DFT-r2SCAN predicts that BaFe2LuO5 in No. 123 has a magnetic moment of 0.98 μB per atom. r2SCAN shifted to the HSE06 gap predicts that AlNOZn in No. 29 has a computed absorption threshold measured from the band-gap energy of 0.04 eV, a direct absorption onset at α = 10 μm⁻¹ of 3.98 eV, an absorption coefficient at 589 nm from direct transitions of 0.00 per μm and a limiting efficiency of a 0.5-micrometre-thick solar cell based on the direct absorption spectrum of 7.5 %. WC predicts that S3Sc2Y in No. 164 has a wavenumber of the lowest-lying optical phonon at the Brillouin zone centre (negative if imaginary) of 137.1 cm⁻¹. DFT-r2SCAN gives Ge4Pd3Rh in No. 6 a real relative permittivity (n² − k²) at 633 nm of 5.3 and an absorptive part ε_2 of the complex permittivity for 633 nm light of 21.